| Crystal | Space group | Method | Result |
|---|---|---|---|
| cubic Pb2BiTaO6 | Fm-3m | MACE-MPA-0 (machine-learned potential) | cell volume V 639.6 Å³; number of atoms in the cell 40; volume per atom 15.99 Å³ |
| orthorhombic Al2GeSe | Pmmm | GGA-PBEsol | unit cell volume (Z = 1) 75.08 Å³ |